Within DFT-r2SCAN, Au4 Hg2 Y1 in #139 is found to have a volume of the unit cell of 287.0 Å³, a number of formula units Z of 2 and a volume per atom of 20.50 Å³.
Within DFT-r2SCAN, Co2 Si2 U1 in #129 (remark: doubtful: the cell isn't fully relaxed) is found to have a volume of the unit cell (Z = 2) of 143.2 Å³.